Simulation summary

Bi2BrCl2I3 in P1; DFT (LDA) (remark: without LO-TO splitting); highest zone-center phonon frequency: 208 cm-1
AlCa2NbO6 in I4/m; DFT-r2SCAN (remark: without LO-TO splitting); highest zone-center phonon frequency: 859 cm-1
TeTi2 in P63/mmc; DFT-r2SCAN (remark: without LO-TO splitting); highest zone-center phonon frequency: 321 cm-1
Hg2MgS4Zn in R3m; DFT-PBEsol (remark: without LO-TO splitting); highest zone-center phonon frequency: 363 cm-1
MoO6V3 in R3; r²SCAN+U+rVV10 (remark: without LO-TO splitting); highest zone-center phonon frequency: 662 cm-1
TaNb6 in I4/mmm; SevenNet-l3i5 (machine-learned potential) (remark: without LO-TO splitting); highest zone-center phonon frequency: 182 cm-1
CoIn2Ir3Zr2 in C222; DFT-r2SCAN (remark: without LO-TO splitting); highest zone-center phonon frequency: 252 cm-1
tantalum carbide in Cmcm, lattice parameters set to TaB values; DFT-PBEsol (remark: without LO-TO splitting); highest zone-center phonon frequency: 571 cm-1
cubic B7BrMn3O13; r²SCAN+U (remark: has imaginary modes; without LO-TO splitting); highest zone-center phonon frequency: 1236 cm-1
platinum(II) sulfide in P42/mmc; DFT-r2SCAN (remark: without LO-TO splitting); highest zone-center phonon frequency: 474 cm-1
Br6CsGeSc in P312; r²SCAN+D3(BJ) (remark: without LO-TO splitting); highest zone-center phonon frequency: 257 cm-1
AlNZr6 in R-3; MACE-MPA-0 (machine-learned potential) (remark: without LO-TO splitting); highest zone-center phonon frequency: 444 cm-1